DFT results

InGaBN3 (P3m1, No. 156) / PBE / cell volume: 66.68 Å³ / number of atoms in the cell: 6
Sb2TeI (R-3m, No. 166) / r2SCAN+rVV10 / cell volume (hexagonal axes, 24 atoms): 862.1 Å³
Ta4CN3 (P-3m1, No. 164) / MACE-MPA-0 (machine-learned potential) / cell volume (8 atoms): 86.59 Å³ / volume per atom: 10.82 Å³
Al2Hf5C3 (R-3m, No. 166) / SevenNet-0 (machine-learned potential) / cell volume (hexagonal axes, Z = 3): 481.8 Å³ / volume per atom: 16.06 Å³